Simulation summary

With DFT (PBE), we obtain for NiIr3 (Pm-3m) a magnetic moment of 1.28 μB per formula unit.
Calculations on Be2GeON2 (Cc) with DFT (r2SCAN) yield a magnetic moment of 0.00 μB per formula unit.
With SOGGA, we obtain for YGdAl4 (F-43m) a magnetic moment of 7.55 μB per formula unit.
With DFT (r2SCAN), we obtain for TlTi6S8 (P-3) a magnetic moment of 0.00 μB per formula unit.
With LDA (VWN), we obtain for CoRu2Ni (Cm) (remark: another spin order may be lower) a magnetic moment of 0.79 μB per formula unit.
Calculations on half-Heusler VFeSb with r2SCAN+rVV10 yield a magnetic moment of 0.00 μB per formula unit.
Calculations on KFe2P2 (I4/mmm) with DFT (r2SCAN) yield a magnetic moment of 0.00 μB per formula unit.
With DFT (r2SCAN), we obtain for Ta2V4C3As3 (C2/c) a magnetic moment of 0.00 μB per formula unit.
With DFT (r2SCAN), we obtain for MnFe5GeGa (Amm2) (remark: another spin order may be lower) a magnetic moment of 14.30 μB per formula unit.
Calculations on VAlF5 (Immm) with GAM yield a magnetic moment of 3.00 μB per formula unit.
With DFT (r2SCAN), we obtain for Sr2CuSbO6 (P-1) a magnetic moment of 0.00 μB per formula unit.
Calculations on Ca3Cr2Si3O12 (Ia-3d) with BEEF-vdW (remark: in its own antiferromagnetic order) yield a magnetic moment of 0.00 μB per formula unit.
With HSEsol, we obtain for rock-salt calcium monotelluride (Fm-3m) a magnetic moment of 0.00 μB per formula unit.
With sX-LDA, we obtain for Gd3ScO (Pm-3m) (remark: not the ground state) a magnetic moment of 24.84 μB per formula unit.
Calculations on BiCo3F12 (Im-3m) with DFT (r2SCAN) (remark: another spin order may be lower) yield a magnetic moment of 4.02 μB per formula unit.
With r2SCAN+rVV10, we obtain for LiInGe2P4 (I-4) a magnetic moment of 0.00 μB per formula unit.